Q: What does r²SCAN give for Zr6FeP2 in P-62m?
A: The magnetic moment is 0.00 μB per formula unit.

Q: What does r2SCAN+rVV10 give for Li2VF6 in P2/m?
A: The net magnetic moment is 0.00 μB/formula unit.

Task: estimate the r²SCAN result for Sr4Rh in Cmce.
Answer: net moment 0.00 μB/formula unit

Q: What does r²SCAN give for LiScPd2 in Fm-3m?
A: The total spin moment is 0.00 μB/formula unit.

Task: estimate the PBE result for cubic Laves phase CaRh2.
Answer: net moment per formula unit 0.00 μB

Task: estimate the r²SCAN result for GeNbS4 in P-3m1.
Answer: total magnetic moment 0.00 μB/formula unit

Task: estimate the HSE06 result for KClO3 in R3m.
Answer: total spin moment per formula unit 0.00 μB

Task: estimate the r2SCAN+rVV10 result for Hf2CSb2 in P-3m1.
Answer: net magnetic moment 0.00 μB/formula unit